DFT results

- BBe7 in Fm-3m, No. 225: r²SCAN formation enthalpy 0.2 eV per atom